According to r2SCAN+rVV10, NbNi2Te3 [P21/m] has a G-modulus of 20 GPa and a Young modulus of 51 GPa. According to r2SCAN+rVV10, walstromite (Ca₂BaSi₃O₉) has a G-modulus of 46 GPa and a Young modulus of 117 GPa. According to r2SCAN, Bi₂O₅B [Cmc2₁, No. 36] has a G-modulus of 45.1 GPa, a Young modulus of 115 GPa, a Poisson ratio (ν) of 0.27, a ρ_calc of 8.25 g/cm3, a bulk modulus B of 79.6 GPa and a universal anisotropy index (5G_V/G_R + K_V/K_R − 6) of 0.38. According to r2SCAN, IrRh₂Cr [P4/mmm, No. 123] has a G-modulus of 165 GPa, a Young modulus of 408 GPa, a Poisson ratio (ν) of 0.23, a ρ_calc of 13.7 g/cm3, a bulk modulus B of 254 GPa and a universal anisotropy index (5G_V/G_R + K_V/K_R − 6) of 0.34. According to r2SCAN+rVV10, LiUO₂(AsO₄)·4H₂O [P4/n, No. 85] has a G-modulus of 13.6 GPa, a Young modulus of 35.7 GPa, a Poisson ratio (ν) of 0.32, a ρ_calc of 3.66 g/cm3, a bulk modulus B of 30.9 GPa and a universal anisotropy index (5G_V/G_R + K_V/K_R − 6) of 3.0. At the r2SCAN+rVV10 level, Ag₂CaGeSe₄ [I222, No. 23] shows a G-modulus of 11.0 GPa, a Young modulus of 30.3 GPa, a Poisson ratio (ν) of 0.38, a ρ_calc of 5.49 g/cm3, a bulk modulus B of 37.5 GPa and a universal anisotropy index (5G_V/G_R + K_V/K_R − 6) of 1.3. At the r2SCAN level, Fe₄MoTi [F4̄3m, No. 216] shows a G-modulus of 96.6 GPa, a Young modulus of 242 GPa, a Poisson ratio (ν) of 0.25, a ρ_calc of 7.75 g/cm3, a bulk modulus B of 163 GPa and a universal anisotropy index (5G_V/G_R + K_V/K_R − 6) of 0.06. According to r2SCAN, Ga₃Pd₂Y₃Ge [P6̄2m, No. 189] has a G-modulus of 46.1 GPa, a Young modulus of 119 GPa, a Poisson ratio (ν) of 0.29, a ρ_calc of 7.01 g/cm3, a bulk modulus B of 92.5 GPa and a universal anisotropy index (5G_V/G_R + K_V/K_R − 6) of 0.02. At the r2SCAN level, ZrHfI₈ [P2/c, No. 13] shows a G-modulus of 4 GPa and a Young modulus of 11 GPa. According to r2SCAN, Rh₃VTi₄ [I4/mmm, No. 139] has a G-modulus of 70.7 GPa, a Young modulus of 189 GPa, a Poisson ratio (ν) of 0.34, a ρ_calc of 7.85 g/cm3, a bulk modulus B of 195 GPa and a universal anisotropy index (5G_V/G_R + K_V/K_R − 6) of 0.36. According to r2SCAN+rVV10, ZnBa₂Sb₂ [Cmc2₁, No. 36] has a G-modulus of 18.4 GPa, a Young modulus of 46.8 GPa, a Poisson ratio (ν) of 0.27, a ρ_calc of 5.39 g/cm3, a bulk modulus B of 33.9 GPa and a universal anisotropy index (5G_V/G_R + K_V/K_R − 6) of 0.87. According to r2SCAN, NiCr [P4/mmm, No. 123] has a G-modulus of 105 GPa, a Young modulus of 258 GPa, a Poisson ratio (ν) of 0.23, a ρ_calc of 7.89 g/cm3, a bulk modulus B of 158 GPa and a universal anisotropy index (5G_V/G_R + K_V/K_R − 6) of 1.2. According to r2SCAN, YAsTe [Pnma, No. 62] has a G-modulus of 46 GPa and a Young modulus of 112 GPa. At the r2SCAN+rVV10 level, Fe₂K₉S₇ [P2₁3, No. 198] shows a G-modulus of 12.0 GPa, a Young modulus of 31.1 GPa, a Poisson ratio (ν) of 0.30, a ρ_calc of 2.31 g/cm3, a bulk modulus B of 25.6 GPa and a universal anisotropy index (5G_V/G_R + K_V/K_R − 6) of 0.03. At the r2SCAN+rVV10 level, C₁₀H₁₀F₂S₂ [P1̄, No. 2] shows a G-modulus of 5.6 GPa, a Young modulus of 14.5 GPa, a Poisson ratio (ν) of 0.30, a ρ_calc of 1.61 g/cm3, a bulk modulus B of 11.8 GPa and a universal anisotropy index (5G_V/G_R + K_V/K_R − 6) of 1.2. At the r2SCAN+U level, SrFePO₄F₂ [P2₁/c, No. 14] shows a G-modulus of 43.3 GPa, a Young modulus of 113 GPa, a Poisson ratio (ν) of 0.30, a ρ_calc of 4.19 g/cm3, a bulk modulus B of 90.6 GPa and a universal anisotropy index (5G_V/G_R + K_V/K_R − 6) of 0.54.